formula  space group  method  Frohlich parameter (hole)  Frohlich parameter (electron)
double perovskite NbYSr2O6  -  r²SCAN  8.6  2.8
ordered GeTe0.75Se0.25  R3m  r²SCAN  0.13  0.27